Calculated properties

Compound; Space group; Case; Theory; Theoretical band gap [eV]; measured
rock-salt sodium iodide; -; -; TPSS; 3.90; band gap = 5.86 eV
SeSn3Te2; C2/m; -1.6% [010] uniaxial strain; DFT-r2SCAN; 0.00; -
K2Li2HfTe4; C2/m; -; DFT-HSE06; 1.07; -
Cs2I6SiSn; I4/m; -; DFT-HSE06; 0.19; -
monoclinic NaOH; P21/m; -; HSE06@PBE; 4.84; -
vacancy-ordered double perovskite Rb2WCl6; Fm-3m; -; DFT-PBEsol; 0.00; -
NbO4Sb; C2/c; -; DFT-HSE06; 2.57; NbO4Sb (Pna21): band gap = 3.12 eV (powder)
cubic BAs; F-43m; at 7.5 GPa; HSE06@PBE; 1.78; BAs (zincblende, F-43m) at ambient pressure: band gap = 1.82 eV
CoLi2O4V; R-3m; -; DFT-r2SCAN; 0.55; -
K3S2Tl; Pn-3m; -; DFT-HSE06; 1.38; -
AsLiTeTh; R3m; -; DFT-HSE06; 1.61; -
LuO8Ta2Tl; P2; -; DFT-HSE06; 3.98; -